Calculated properties

* Na$_2$Li$_2$Cu$_2$Se$_3$ (space group Immm, No. 71), temperature: 300: PET-MAD, anharmonic (SCPH), on a structure that the potential relaxed and DFT didn't static ω$_{min}$ in the supercell (SCPH, ML potential, T = 300 K) 18 cm^-1, static frequency of the softest cell-doubling mode at room temperature (SCPH, machine-learned potential) 28 cm^-1, SCPH anharmonicity score at room temperature computed with a machine-learned interatomic potential 0.40, vibrational free energy at room temperature from SCPH with a machine-learned potential -25.7 meV/atom, minimum T with no imaginary phonon modes (SCPH + MLIP) 0.0 K
* LiAgBr$_2$ (space group P-4m2, No. 115), temperature: 300: PET-OMAD, anharmonic (SCPH) (on a structure that the potential relaxed and DFT didn't) static ω$_{min}$ in the supercell (SCPH, ML potential, T = 300 K) 13 cm^-1, static frequency of the softest cell-doubling mode at room temperature (SCPH, machine-learned potential) 20 cm^-1, static ω(Γ) of the lowest optical mode, if IR-active, at room temperature (SCPH, MLIP) 36 cm^-1, SCPH anharmonicity score at room temperature computed with a machine-learned interatomic potential 0.46, vibrational free energy at room temperature from SCPH with a machine-learned potential -57.7 meV/atom, minimum T with no imaginary phonon modes (SCPH + MLIP) 0.0 K
* RbAlSiO$_4$ (space group F-43m, No. 216), temperature: 300: PET-MAD, anharmonic (SCPH), on a structure that the potential relaxed and DFT didn't static ω$_{min}$ in the supercell (SCPH, ML potential, T = 300 K) -22 cm^-1, static frequency of the softest cell-doubling mode at room temperature (SCPH, machine-learned potential) -22 cm^-1, SCPH anharmonicity score at room temperature computed with a machine-learned interatomic potential 0.24, minimum T with no imaginary phonon modes (SCPH + MLIP) 360 K